compound  symmetry  case  method  remark  result
Cs3MnI5  I4/mcm  -  HSE06 hybrid DFT  -  calculated lowest direct bandgap 4.17 eV; calculated Eg^SOC 3.90 eV
YMnTe3  P21/m  -  r2SCAN+rVV10  -  μ_Y 0.03 μ_B; μ_Mn 4.12 μ_B
Nd3NiGa10  Pmmm  -  r2SCAN, harmonic  -  upper limit of the r2SCAN phonon spectrum 272 cm⁻¹; min. cell-doubling phonon freq. (r2SCAN, imaginary as negative) 30 cm⁻¹; upper edge divided by lower edge of the lowest-frequency gap in the r2SCAN phonon spectrum (set to 1 without a gap) 1; r2SCAN rms vibrational amplitude of Ni per Cartesian direction at 0 K 0.0428 Å; mean vibration frequency of nickel atoms with the r²SCAN meta-GGA 182 cm⁻¹; Ni-sublattice mean force constant at the r2SCAN level 125 N/m
Cu3Y3SeS5  P31m  -  PET-OMat-S (machine-learned potential)  -  ΔEf -1.12 eV per atom
CuNb$_{13}$O$_{33}$  C2/m  Dy-on-Cu substitution  r2SCAN with HSE06 band edges  further charges may be stable; By its imaginary polar vibration the perfect crystal would distort at 0 K, and these numbers are for the undistorted form; 4f levels left out  double donor level (2+/+) above Ev 1.97 eV; double donor level (2+/+) below Ec 0.01 eV; donor level (+/0) below Ec 0.00 eV
Ti6Ge5  Ibam  -  r2SCAN meta-GGA  -  1D u_rms(Ti) at 298 K 0.072 Å; 1D u_rms(Ge) at 298 K 0.071 Å
Sc2ZnSn2  P4/mbm  -  r2SCAN meta-GGA  -  interband ε2 averaged over 800–2500 nm 32
ZnWN2  P63mc  T = 600 K  r2SCAN meta-GGA  -  lattice thermal conductivity κL in the a direction 14 W/m-K; κL,b 14 W/m-K; LTC along the c-axis 5.4 W/m-K
SrMgF4  I41/a  -  HSE06 hybrid DFT  -  calculated bandgap energy 9.06 eV
CsKSnF4  I4mm  -  r2SCAN+rVV10  -  cell volume per atom 21.9 A^3/atom
IrPt/amorphous HfSiO4 interface  -  -  r2SCAN with HSE06 band edges  a learned potential made the glass; doubtful  p-type Schottky barrier 3.44 eV
niobium triselenide  P21/m  -  r2SCAN+rVV10  -  cell volume per atom 21.9 A^3/atom